DFT results

Q: What does PBE0 give for Cs$_2$ErAlO$_4$ (I$\bar{4}$, No. 82)?
A: The unit cell volume (16 atoms) is 320.6 Å³.